| crystal | symmetry | method | remark | magnetic moment [μB/formula unit] |
|---|---|---|---|---|
| GdScO3 | P21/m | HSE06 hybrid DFT | another spin order may be lower | 7.0 |
| Gd6AuBi2 | P-62m | r2SCAN meta-GGA | - | 48.05 |